First-principles data

According to PBEsol, monoclinic Li2MgSiSSe3 (Cm) has a volume of the conventional unit cell (Z = 2) of 354.7 Å³ and a volume per atom of 22.17 Å³.